Crystal & Space group & Method & Remark & Result \\
\hline
C$_{16}$H$_{24}$Mn$_2$N$_2$O$_{10}$ & P$\bar{1}$, triclinic & r2SCAN + spin-orbit coupling & - & magneto-crystalline anisotropy energy density K$_{MCA}$ 0.0052 MJ/m³; MCA energy 0.0077 meV per magnetic atom \\
Cd3MnSe4 & P-43m & r2SCAN + spin-orbit coupling & - & magneto-crystalline anisotropy energy density K$_{MCA}$ -0.021 MJ/m³; MCA energy -0.029 meV per magnetic atom \\
Rb$_2$WF$_6$ & P$\bar{3}$m1, trigonal & r2SCAN + spin-orbit coupling & may be wrong, to judge by measurements & magneto-crystalline anisotropy energy density K$_{MCA}$ -28.6 MJ/m³; MCA energy -27 meV per magnetic atom; spin magnetisation 0.15 T \\
Na$_2$MnScSe$_4$ & P2/m, monoclinic & r2SCAN + spin-orbit coupling & - & magneto-crystalline anisotropy energy density K$_{MCA}$ 0.63 MJ/m³; MCA energy 0.70 meV per magnetic atom; anisotropy field 6.0 T; magnetic hardness parameter κ 3.40; theoretical (BH)_max 14 kJ/m³; spin magnetisation 0.26 T \\
TaNbMn4 & P-3m1 & r2SCAN + spin-orbit coupling & - & magneto-crystalline anisotropy energy density K$_{MCA}$ 2.94 MJ/m³; MCA energy 0.40 meV per magnetic atom \\
Hg$_2$MnTe$_3$ & P3m1, trigonal & r2SCAN + spin-orbit coupling & - & magneto-crystalline anisotropy energy density K$_{MCA}$ 0.15 MJ/m³; MCA energy 0.19 meV per magnetic atom \\
Hf$_4$Co$_2$In$_4$Sn & P2/m, monoclinic & r2SCAN + spin-orbit coupling & - & magneto-crystalline anisotropy energy density K$_{MCA}$ 0.11 MJ/m³; MCA energy 0.074 meV per magnetic atom \\
FeRh$_5$Pd$_2$ & I4/mmm, tetragonal & r2SCAN + spin-orbit coupling & - & magneto-crystalline anisotropy energy density K$_{MCA}$ 0.22 MJ/m³; MCA energy 0.15 meV per magnetic atom; anisotropy field 0.96 T; magnetic hardness parameter κ 0.92; theoretical (BH)_max 64 kJ/m³; spin magnetisation 0.57 T \\
Sr$_4$MnAs$_4$ & P4$_2$/nmc, tetragonal & r2SCAN + spin-orbit coupling & - & magneto-crystalline anisotropy energy density K$_{MCA}$ 0.39 MJ/m³; MCA energy 0.63 meV per magnetic atom; spin magnetisation 0.13 T \\
K2MnCr2S6 & C2/m & r2SCAN + spin-orbit coupling & - & magneto-crystalline anisotropy energy density K$_{MCA}$ 0.0037 MJ/m³; MCA energy 0.0018 meV per magnetic atom; spin magnetisation 0.44 T \\
V3Ir2Pt & P4/mmm & r2SCAN + spin-orbit coupling & - & magneto-crystalline anisotropy energy density K$_{MCA}$ 1.05 MJ/m³; MCA energy 0.27 meV per magnetic atom \\
CrCo$_2$Pt & P4/mmm, tetragonal & r2SCAN + spin-orbit coupling & - & magneto-crystalline anisotropy energy density K$_{MCA}$ 7.81 MJ/m³; MCA energy 0.82 meV per magnetic atom \\
SrMnCr2O8 & P-3m1 & r2SCAN + spin-orbit coupling & - & magneto-crystalline anisotropy energy density K$_{MCA}$ -0.076 MJ/m³; MCA energy -0.085 meV per magnetic atom; spin magnetisation 0.33 T \\
MgMnAu$_4$ & P4/mmm, tetragonal & r2SCAN + spin-orbit coupling & - & magneto-crystalline anisotropy energy density K$_{MCA}$ -1.38 MJ/m³; MCA energy -0.89 meV per magnetic atom \\
MgMnF$_5$ & P$\bar{1}$, triclinic & r2SCAN + spin-orbit coupling & - & magneto-crystalline anisotropy energy density K$_{MCA}$ 0.87 MJ/m³; MCA energy 0.47 meV per magnetic atom \\
Fe$_2$Pd$_8$Au & C2/m, monoclinic & r2SCAN + spin-orbit coupling & - & magneto-crystalline anisotropy energy density K$_{MCA}$ 0.36 MJ/m³; MCA energy 0.18 meV per magnetic atom; anisotropy field 1.4 T; magnetic hardness parameter κ 1.03; theoretical (BH)_max 84 kJ/m³; spin magnetisation 0.65 T \\